Computed values

At the r²SCAN level, ScAg5 (P4/mmm) shows a lowest optical phonon at the zone centre (negative if imaginary) of 77.04 cm⁻¹.
According to PET-OMat-S (machine-learned potential), Pt2CuGa (P4/mmm) has a lowest optical phonon at the zone centre (negative if imaginary) of 75.63 cm⁻¹.
At the HSE12 level, GaAlS2Se (Cm) shows a lowest optical phonon at the zone centre (negative if imaginary) of 90.65 cm⁻¹.
According to r²SCAN, NaMoGa2F6 (Fm-3m) has a lowest optical phonon at the zone centre (negative if imaginary) of -97.59 cm⁻¹.
At the HSE06+D3 level, TeSe2 (C2) shows a lowest optical phonon at the zone centre (negative if imaginary) of 95.00 cm⁻¹.
At the vdW-DF2 level, AgSnSb (F-43m) (+2.25% uniaxial strain along [001], other dimensions held) shows a lowest optical phonon at the zone centre (negative if imaginary) of -38.79 cm⁻¹.
According to PBEsol, Hg7Sn (Fm-3m) has a lowest optical phonon at the zone centre (negative if imaginary) of 11.40 cm⁻¹.
According to PBEsol, AgGa2Ge (P4/mmm) has a lowest optical phonon at the zone centre (negative if imaginary) of 27.06 cm⁻¹.
At the PBEsol level, Ga4AlP2As3 (Imm2) shows a lowest optical phonon at the zone centre (negative if imaginary) of 60.64 cm⁻¹.
At the PBEsol level, HfAgCu (I4mm) shows a lowest optical phonon at the zone centre (negative if imaginary) of 129.9 cm⁻¹.
According to SevenNet-l3i5 (machine-learned potential), Sn3Si (Pmma) has a lowest optical phonon at the zone centre (negative if imaginary) of 30.32 cm⁻¹.
At the PBEsol level, CaIrB (P-6m2) shows a lowest optical phonon at the zone centre (negative if imaginary) of 133.0 cm⁻¹, a resistivity from phonons at 300 K (in the basal plane) of 9.922 μΩ cm, a resistivity from phonons at 300 K (along c) of 39.49 μΩ cm, an electron-phonon coupling constant λ of 0.301 and an electrons' mean free path at 300 K of 12.43 nm.
At the r²SCAN level, CsRbMg3SiAs4 (P2) (+3% shear strain between [010] and [100]) shows a lowest optical phonon at the zone centre (negative if imaginary) of 42.03 cm⁻¹, a mean electronic relative permittivity of 6.271 and a long-wavelength refractive index (mean over directions) of 2.504.
At the PET-OMat-S+D3(BJ) (machine-learned potential) level, SbS (P-3m1) (+1.5% shear strain between [11-20] and [0001]) shows a lowest optical phonon at the zone centre (negative if imaginary) of 17.89 cm⁻¹.
At the r²SCAN level, CdZnSnSe4 (I-4) shows a lowest optical phonon at the zone centre (negative if imaginary) of 58.75 cm⁻¹.
According to PBEsol, GeSi2 (P2/m) has a lowest optical phonon at the zone centre (negative if imaginary) of 70.82 cm⁻¹, a mean lattice thermal conductivity at 300 K of 42.15 W/(m K) and a mean lattice thermal conductivity at 300 K with a single isotope of each element of 46.73 W/(m K).